| crystal | space group | method | result |
|---|---|---|---|
| Ba3SrMg4F16 | Cm | DFT-r2SCAN | conduction-band effective mass 13° off the bc-plane normal 0.51 m0; electron effective mass at 13° from the c axis 0.57 m0; effective electron mass in the b direction 0.61 m0 |
| C10H6CoN6NaO8 | #2 | r2SCAN+rVV10 | electron m* at 3° relative to [111] 4.5 m0; electron m* at 14° relative to [11−1] 11 m0 |
| Sb2OF8 | P2/c | r2SCAN+rVV10 | electron m* at 5° relative to [10−1] 0.92 m0; effective electron mass in the b direction 1.0 m0; conduction-band effective mass 28° off the bc-plane normal 1.3 m0 |
| Ba3NdIrO6 | #167 | DFT-r2SCAN | effective mass of conduction electrons within the a–b plane 4.3 m0; c-axis electron effective mass 0.39 m0 |
| RbK2PaS4 | #10 | r2SCAN+rVV10 | effective electron mass in the b direction 3.2 m0 |
| Tl3PuCl6 | P21/c | r2SCAN+rVV10 | effective electron mass in the b direction 35 m0 |
| CsAgYCl6 | #5 | r2SCAN+rVV10 | effective electron mass in the b direction 9.4 m0; electron m* (∥ a) 31 m0 |
| Cs2AlP3O10 | #14 | DFT-r2SCAN | effective electron mass in the b direction 0.49 m0; conduction-band effective mass 8° off the bc-plane normal 0.51 m0; electron effective mass at 8° from the c axis 0.56 m0 |
| NaNpTaO6 | #163 | DFT-r2SCAN | effective mass of conduction electrons within the a–b plane 13 m0 |
| chlorapatite (Ca5(PO4)3Cl) | #176 | DFT-r2SCAN | effective mass of conduction electrons within the a–b plane 0.59 m0; c-axis electron effective mass 0.48 m0 |
| Na3Cm2(BO3)3 | #38 | DFT-r2SCAN | c-axis electron effective mass 0.51 m0; electron m* (∥ a) 0.53 m0; effective electron mass in the b direction 0.66 m0 |
| C6N2Se2S2Cl2 | #14 | r2SCAN+rVV10 | electron m* (∥ a) 0.50 m0; effective electron mass in the b direction 1.1 m0 |
| RbCuPaS3 | #63 | r2SCAN+rVV10 | electron m* (∥ a) 3.3 m0; c-axis electron effective mass 8.4 m0; effective electron mass in the b direction 12 m0 |
| FrCeAgS3 | #63 | r2SCAN+rVV10 | electron m* (∥ a) 34 m0 |
| H-type La2Si2O7 | - | DFT-r2SCAN | effective electron mass along a direction 10° from [010] 6.0 m0; effective mass mn* for electrons 26° away from the a axis 24 m0; effective electron mass at 26° to the ab-plane normal 32 m0 |
| NpBr2F | #160 | r2SCAN+rVV10 | effective mass of conduction electrons within the a–b plane 26 m0 |
| Na3Li3MgBr8 | #166 | r2SCAN+rVV10 | effective mass of conduction electrons within the a–b plane 0.35 m0; c-axis electron effective mass 0.34 m0 |
| Rb4PbP2Se8 | Ibam | r2SCAN+rVV10 | c-axis electron effective mass 0.63 m0; electron m* (∥ a) 0.85 m0; effective electron mass in the b direction 7.6 m0 |
| LaSeF | P-6m2 | DFT-r2SCAN | effective mass of conduction electrons within the a–b plane 0.44 m0; c-axis electron effective mass 0.39 m0 |
| MnVO4 | Cmcm | r2SCAN+U | c-axis electron effective mass 1.2 m0; effective electron mass in the b direction 4.2 m0 |
| LiCuF6 | #15 | DFT-r2SCAN | electron m* at 3° relative to [10−1] 0.77 m0; electron m* at 7° relative to [101] 2.0 m0; effective electron mass in the b direction 11 m0 |
| AgInSiSe4 | #82 | r2SCAN+rVV10 | effective mass of conduction electrons within the a–b plane 0.20 m0; c-axis electron effective mass 0.23 m0 |
| Na3Ag3W2O6F6 | #148 | DFT-r2SCAN | effective mass of conduction electrons within the a–b plane 1.7 m0; c-axis electron effective mass 15 m0 |
| Na3Li3CrBr8 | #12 | r2SCAN+U+rVV10 | effective electron mass in the b direction 1.8 m0; c-axis electron effective mass 2.9 m0; electron effective mass perpendicular to the bc plane 20 m0 |
| Ca3HgCl8 | #166 | r2SCAN+rVV10 | effective mass of conduction electrons within the a–b plane 0.50 m0; c-axis electron effective mass 0.74 m0 |
| Sn6GeF16 | #15 | r2SCAN+rVV10 | c-axis electron effective mass 0.89 m0; effective electron mass in the b direction 0.91 m0 |
| C12H12CoN2O6V2 | P-1 | r2SCAN+rVV10 | electron m* at 2° relative to [1−10] 10 m0; electron m* at 3° relative to [110] 17 m0 |
| KNaBeF4 | #11 | DFT-r2SCAN | electron effective mass at 2° from the c axis 0.60 m0; electron effective mass perpendicular to that direction 0.58 m0 |
| CsOsC3O3Cl3 | P21/c | DFT-r2SCAN | electron effective mass at 2° from the c axis 8.7 m0; conduction-band effective mass 2° off the bc-plane normal 20 m0; effective electron mass in the b direction 22 m0 |
| BaCd2O3 | Pmmn | DFT-r2SCAN | effective electron mass in the b direction 0.26 m0; c-axis electron effective mass 0.30 m0; electron m* (∥ a) 0.31 m0 |
| CsAuPaS3 | #63 | r2SCAN+rVV10 | electron m* (∥ a) 3.5 m0; c-axis electron effective mass 19 m0; effective electron mass in the b direction 22 m0 |
| KPdAlF6 | #149 | DFT-r2SCAN | effective mass of conduction electrons within the a–b plane 34 m0 |